Computed values

Calculations on VInO$_{4}$-III (evaluated at temperature T = 300 K) with r2SCAN yield a cubic anharmonic force as a percentage of the harmonic force at classical thermal displacements of 14, a four-phonon share of heat-carrying phonon scattering in per cent of 7 and a coherence contribution to lattice thermal conductivity in percent of 2.

With r2SCAN, we obtain for bradleyite (Na$_{3}$MgCO$_{7}$P) (evaluated at temperature T = 300 K) a cubic anharmonic force as a percentage of the harmonic force at classical thermal displacements of 14.

With r2SCAN+U, we obtain for NbCrBa$_{2}$O$_{6}$ in No. 194 (evaluated at temperature T = 600 K) a cubic anharmonic force as a percentage of the harmonic force at classical thermal displacements of 19, a four-phonon share of heat-carrying phonon scattering in per cent of 9 and a coherence contribution to lattice thermal conductivity in percent of 25.

With r2SCAN, we obtain for TaHfLaO$_{6}$ in No. 163 (evaluated at temperature T = 300 K) a cubic anharmonic force as a percentage of the harmonic force at classical thermal displacements of 14, a four-phonon share of heat-carrying phonon scattering in per cent of 5 and a coherence contribution to lattice thermal conductivity in percent of 9.

With r2SCAN, we obtain for SnRhCuS$_{4}$ in No. 74 (evaluated at temperature T = 300 K) a cubic anharmonic force as a percentage of the harmonic force at classical thermal displacements of 15, a four-phonon share of heat-carrying phonon scattering in per cent of 9 and a coherence contribution to lattice thermal conductivity in percent of 2.

Calculations on Sn$_{2}$SeS in No. 31 (evaluated at temperature T = 300 K) with r2SCAN+rVV10 yield a cubic anharmonic force as a percentage of the harmonic force at classical thermal displacements of 22, a four-phonon share of heat-carrying phonon scattering in per cent of 12 and a coherence contribution to lattice thermal conductivity in percent of 4.

Calculations on FeY$_{2}$SbO$_{7}$ in No. 74 (evaluated at temperature T = 300 K) with r2SCAN+U yield a cubic anharmonic force as a percentage of the harmonic force at classical thermal displacements of 13, a four-phonon share of heat-carrying phonon scattering in per cent of 18 and a coherence contribution to lattice thermal conductivity in percent of 25.

Calculations on Y5Ru2O12 in C2/m (at 300 K) with r2SCAN yield a cubic anharmonic force as a percentage of the harmonic force at classical thermal displacements of 14, a four-phonon share of heat-carrying phonon scattering in per cent of 3 and a coherence contribution to lattice thermal conductivity in percent of 5.

With r2SCAN+rVV10, we obtain for TiZnBaSe$_{4}$ in No. 125 (evaluated at temperature T = 600 K) a cubic anharmonic force as a percentage of the harmonic force at classical thermal displacements of 26, a four-phonon share of heat-carrying phonon scattering in per cent of 14 and a coherence contribution to lattice thermal conductivity in percent of 15.

Calculations on FeBa$_{2}$S$_{3}$ in No. 62 (evaluated at temperature T = 600 K) with r2SCAN+rVV10 yield a cubic anharmonic force as a percentage of the harmonic force at classical thermal displacements of 29, a four-phonon share of heat-carrying phonon scattering in per cent of 9 and a coherence contribution to lattice thermal conductivity in percent of 13.